DFT results

rhombohedral HgZn₃Se₂Te₂ (R3m) was studied in r²SCAN+D3(BJ), where its unit-cell volume (hexagonal axes) equals 641.5 Å³ and its number of formula units Z equals 3.

KCuZrTe3 (Cmcm) was studied in HSE06+D3, where its cell volume V equals 644.9 Å³ and its number of atoms in the cell equals 24.

Within DFT (r2SCAN), tetragonal Y₂NbPd₉ (P4/mmm) is found to have a unit cell volume of 197.8 Å³ and a number of formula units Z of 1.

Within DFT (PBEsol), trigonal TiRu₃Nb₂ (P3̄m1) is found to have a cell volume of 90.26 Å³ and a number of atoms in the cell of 6.

Within DFT (r2SCAN), Bi2MgTe4 (R-3m) is found to have a unit cell volume (hexagonal axes, 21 atoms) of 708.8 Å³.

Within DFT (PBEsol), orthorhombic BaSrMg₂Ag₂ (Cmmm) is found to have a cell volume V of 691.8 Å³ and a number of formula units Z of 4.

Within DFT (r2SCAN), orthorhombic TaNb₃Sn₂ (Amm2) is found to have a unit cell volume of 229.2 Å³, a number of formula units Z of 2 and a volume per atom of 19.10 Å³.

monoclinic ordered Sn₀.₅Si₀.₅O₂ (P2) was studied in SevenNet-0 (machine-learned potential), where its volume of the conventional unit cell (18 atoms) equals 287.6 Å³.

Ni2Te (P63/mmc) was studied in DFT (PBEsol), where its volume of the unit cell (Z = 2) equals 90.64 Å³.

monoclinic BaCaTiO₄ (P2₁/c) was studied in DFT (r2SCAN), where its unit-cell volume equals 449.7 Å³, its number of formula units Z equals 4 and its volume per atom equals 16.06 Å³.

Within r²SCAN+rVV10, monoclinic Sc₂OBr₂ (C2/m) is found to have a cell volume of 432.4 Å³ and a number of formula units Z of 4.

orthorhombic Pb₂Ge₂SSeTe₂ (Pmm2) was studied in DFT (PBE), where its volume of the conventional unit cell (8 atoms) equals 233.8 Å³ and its volume per atom equals 29.23 Å³.

Within DFT (r2SCAN), monoclinic Zr₃Si₃N₈ (C2) is found to have a volume of the conventional unit cell (28 atoms) of 333.1 Å³.

ZrTa2Hf3 (P4/mmm) was studied in optB86b-vdW, where its cell volume V equals 122.7 Å³ and its number of atoms in the cell equals 6.

Within DFT (r2SCAN), tetragonal Zr₅Co₄Cu (P4/mmm) is found to have a unit cell volume of 160.8 Å³ and a number of formula units Z of 1.

Tl2Se (P63/mmc) was studied in r²SCAN+rVV10, where its cell volume (6 atoms) equals 195.4 Å³ and its volume per atom equals 32.56 Å³.